DFT results

According to MACE-MPA-0 (machine-learned potential), B2CoCr2 (Immm, orthorhombic) has a formation energy of -0.39 eV per atom.

At the r²SCAN+rVV10 level, Ba2P2Pt (C2/m, monoclinic) shows an interband ε2 (0.5 eV) of 14, an interband ε2 (0.75 eV) of 12, an interband ε2 (1 eV) of 11, an interband ε2 (1.25 eV) of 9.8, an interband ε2 (1.5 eV) of 15 and an interband ε2 (2 eV) of 7.6.

According to r²SCAN+rVV10 shifted to the HSE06 gap, AuSbS2 (C2/c) has a refractive index at 589 nm (at 21° from c) of 3.11, a refractive index at 589 nm (along b) of 3.20 and a refractive index at 589 nm (at 21° from a) of 3.26.

At the r2SCAN meta-GGA level, a (10-11) slab of palmierite-type O8Sr3V2 shows a surface energy of 0.74 J/m².

At the r2SCAN meta-GGA level, BaGeO6Te (P-6c2, hexagonal) shows a strongest Raman line of 712 cm-1, a strongest Raman line percent of area of 74, a strongest Raman line efficiency of 260 ×10⁻⁹ per cm per sr, a total Raman efficiency of 360 ×10⁻⁹ per cm per sr and a mean electronic permittivity of 3.26.

According to r2SCAN meta-GGA, Co4Ga5Mn (P4/mmm, tetragonal) has a bulk modulus of 153 GPa.

According to MACE-MPA-0 (machine-learned potential), AsCdCo2P (I4mm, tetragonal) has a shear modulus (Hill average) of 24.12 GPa, a Young's modulus (Hill average) of 67.69 GPa, an elastic constant C11 of 166.4 GPa, an elastic constant C12 of 105.0 GPa, an elastic constant C13 of 85.74 GPa and an elastic constant C33 of 166.0 GPa.

At the HSE06 hybrid DFT level, BrCs2F (P4/nmm, tetragonal) shows a calculated least direct gap of 5.45 eV, a calculated band gap with spin-orbit coupling of 5.27 eV and a calculated least direct gap with spin-orbit coupling of 5.27 eV.

According to HISS, Pd2Te (P63/mmc, hexagonal) has a volume of 19.2 Å³ per atom.

According to r2SCAN meta-GGA, F6MnTi (R-3, rhombohedral) has a volume of 13.8 Å³ per atom.

According to r2SCAN meta-GGA, ClPt18Sb24Sn12 (P1, triclinic) (non-spin-polarized) has a calculated band gap of 0.00 eV.

At the r2SCAN meta-GGA level, LaS3Sc (Pnma, orthorhombic) shows a shear modulus of 38 GPa and a Young's modulus of 99 GPa.